DFT results

ZrHfON2 [I4mm, no. 107] was studied in r2SCAN, where its mean LO phonon frequency ωLO equals 92 meV. Within r2SCAN+rVV10 and r2SCAN, TiS3 (titanium trisulphide) [P2_1/m, no. 11] is found to have a mean LO phonon frequency ωLO of 41 meV. PbRe2O8 (lead(II) perrhenate) [P31m, no. 157] was studied in r2SCAN, where its mean LO phonon frequency ωLO equals 26 meV. In2Zn3S6 [P3m1, no. 156] was studied in r2SCAN+rVV10 and r2SCAN, where its mean LO phonon frequency ωLO equals 33 meV. Within r2SCAN, Be2Si2AsP3 [C2, no. 5] is found to have a mean LO phonon frequency ωLO of 63 meV. HoRbS2 [R-3m, no. 166] was studied in r2SCAN+rVV10 and r2SCAN, where its mean LO phonon frequency ωLO equals 35 meV. Cu2BaTe2 [Pnma, no. 62] was studied in r2SCAN+rVV10 and r2SCAN, where its mean LO phonon frequency ωLO equals 16 meV. AgLaBaTe3 [P2_1/m, no. 11] was studied in r2SCAN+rVV10 and r2SCAN, where its mean LO phonon frequency ωLO equals 18 meV. Rb3P6N11 [P4132] was studied in r2SCAN, where its mean LO phonon frequency ωLO equals 51 meV. Ag2ZnSiS4 [Pc] was studied in r2SCAN, where its mean LO phonon frequency ωLO equals 35 meV. Within r2SCAN, AlGa3N4 [Pm, no. 6] is found to have a mean LO phonon frequency ωLO of 95 meV. AgYSeS [P2_1, no. 4] was studied in r2SCAN, where its mean LO phonon frequency ωLO equals 31 meV. Within r2SCAN, Y4N2Se2S [C2/m, no. 12] is found to have a mean LO phonon frequency ωLO of 44 meV. Ba2ZnAsN [P21/m] was studied in r2SCAN+rVV10 and r2SCAN, where its mean LO phonon frequency ωLO equals 31 meV. Ba2ZrTiN4 [P4mm] was studied in r2SCAN, where its mean LO phonon frequency ωLO equals 54 meV. Sr3InP3 [Pnma] was studied in r2SCAN+rVV10 and r2SCAN, where its mean LO phonon frequency ωLO equals 31 meV.